First-principles data

Formula  Symmetry  Method  Result
Ag13Te  P3  r2SCAN+rVV10  unit cell volume 521.6 Å³; number of atoms in the cell 28; volume per atom 18.63 Å³
KLiSnN2  P-4m2  PBEsol+D3(BJ)  unit cell volume (5 atoms) 82.04 Å³
AlGa3GeAs2Se  Cm  HSE06  volume of the conventional unit cell 375.6 Å³; number of atoms in the cell 16
CeAu3Al7  R-3c  r2SCAN  volume of the unit cell (hexagonal axes) 1207 Å³; number of formula units Z 6; volume per atom 18.29 Å³
K2VBr6  C2/m  r2SCAN+D3(BJ)-ATM  cell volume V (Z = 2) 536.4 Å³; volume per atom 29.80 Å³
cubic NaWO3  -  r2SCAN  unit cell volume (Z = 1) 58.25 Å³
BaZrO3  R-3c  PBEsol  volume of the unit cell (hexagonal axes, 30 atoms) 437.3 Å³
Cu3CdAs4  I-42m  r2SCAN+rVV10  unit cell volume 272.5 Å³; number of atoms in the cell 16; volume per atom 17.03 Å³
Zr2B  R3m  r2SCAN  unit cell volume (hexagonal axes, Z = 6) 307.7 Å³
Y3RhSn2  Pnma  r2SCAN  unit cell volume (Z = 4) 627.1 Å³
V3W3Sb2  R32  SevenNet-l3i5 (machine-learned potential)  cell volume (hexagonal axes) 382.4 Å³; number of formula units Z 3
Na14Mn2O9  P-3  PBE+U  volume of the unit cell (25 atoms) 370.8 Å³; volume per atom 14.83 Å³